Calculated properties

formula; symmetry; method; result
TaNb₃AsP₃; Cm; PET-MAD-S 1.6 (machine-learned potential); volume of the unit cell (16 atoms) 261.1 Å³
Zr₂Ti₂BiSb; I4mm; WC; volume of the conventional unit cell (12 atoms) 250.2 Å³
K₂ThCl₆; Pbcn; r2SCAN+rVV10; "unit cell volume 992.2 Å³; number of formula units Z 4"
trinickel silicide; I4/mmm; MACE-MPA-0 (machine-learned potential); volume of the unit cell (16 atoms) 172.3 Å³
CsLi₂TaS₄; I4̄2m; r2SCAN+rVV10; unit cell volume (16 atoms) 413.1 Å³
In5Al3N4Sb4; R3m; DFT-r2SCAN; "unit-cell volume (hexagonal axes) 1030 Å³; number of formula units Z 3"
Ta₄W₅; P3̄m1; EAM (force field); unit cell volume (Z = 1) 150.2 Å³
Al4P2AsSb; Cm; PET-MAD-S 1.6 (machine-learned potential); "volume of the conventional unit cell 371.2 Å³; number of atoms in the cell 16; volume per atom 23.20 Å³"